Simulation summary

| compound | symmetry | method | result |
|---|---|---|---|
| PdInTe4 | C2/m | r2SCAN+rVV10 | energy above hull (E_hull) 76 meV per atom; cohesive energy (E_coh) 3.13 eV per atom; density of states at the Fermi level 0.46 per eV per atom; bare linear specific-heat coefficient γb 6.48 mJ/(mol K²); density ρ 7.41 g/cm³; formation energy with SOC -0.279 eV per atom |
| Y5Ga2Sb2 | Cmce | r2SCAN+rVV10 | energy above hull (E_hull) 0.0 meV per atom; cohesive energy (E_coh) 4.73 eV per atom; density of states at the Fermi level 0.34 per eV per atom; bare linear specific-heat coefficient γb 7.29 mJ/(mol K²); density ρ 5.76 g/cm³; formation energy with SOC -1.025 eV per atom |
| LaRh3Sn2 | P6/mmm | r2SCAN meta-GGA | energy above hull (E_hull) 56 meV per atom; cohesive energy (E_coh) 5.17 eV per atom; density of states at the Fermi level 0.42 per eV per atom; bare linear specific-heat coefficient γb 5.94 mJ/(mol K²); density ρ 9.44 g/cm³; formation energy with SOC -0.704 eV per atom |
| Y6PdGe2 | P-62m | r2SCAN meta-GGA | energy above hull (E_hull) 68 meV per atom; cohesive energy (E_coh) 4.76 eV per atom; density of states at the Fermi level 0.67 per eV per atom; bare linear specific-heat coefficient γb 14.13 mJ/(mol K²); density ρ 5.60 g/cm³ |